Computed values

Formula, Space group, Theory, Remark, Magnetic moment [μB/formula unit]
monoclinic N4SiTi2, Pm, r²SCAN, -, 0.00
rhombohedral CHfMg2N4Ti2, R-3m, r²SCAN, -, 0.00
monoclinic MoO6Te, P2_1, r2SCAN+rVV10, -, 0.00
tetragonal B4NiPr, I4/mmm, r²SCAN, 4f moments left out, 0.00
KLa2Sb3O11, Pn-3, r²SCAN, -, 0.00
orthorhombic BeF4Mg, Cmcm, PBE0, -, 0.00
cubic CuMn3NaSe4, P-43m, r²SCAN, -, 0.00
triclinic CaGeO5Zr, P-1, r2SCAN+rVV10, -, 0.00
Fe5Al6, Immm, mBEEF, other calculations of this phase find no net moment, 7.34
hexagonal AgSbSr, P6_3/mmc, r²SCAN, -, 0.00
PaCl4, I41/amd, r²SCAN, other calculations of this phase find no net moment, 1.0
Cr2PdTe6, P-31m, PBEsol+SOC, other calculations of this phase find no net moment, 5.09
tetragonal CN2Zn, P4_2/mmc, r²SCAN, -, 0.00
rhombohedral CaCrO6Y2, R-3, r²SCAN, another spin order may be lower, 2.0
orthorhombic AlInO5Sr2, Pbcm, r²SCAN, -, 0.00
Mn5FeBi3Sb3, R3, r²SCAN, -, 21.97
rhombohedral Cu4Fe3, R3, r²SCAN, another spin order may be lower, 8.20
TbHO2, P21/m, HSE, other calculations of this phase find no net moment, 6.0
monoclinic CaI2O6, P2_1, BEEF-vdW, -, 0.00
rhombohedral Ge5Te6, R-3m, HSE06+D3, -, 0.00
OsB, P-6m2, r²SCAN, -, 0.00
rhombohedral BiLu3O6, R-3, r²SCAN, -, 0.00
rhombohedral Ag3F14V2, R-3, r2SCAN+U, the magnetic order is undecided, 1.00
orthorhombic InO4Os, Pnc2, r²SCAN, -, 0.00